First-principles data

O4ThZr (#13)
functional: DFT-r2SCAN
total magnetic moment: 0.00 μB/formula unit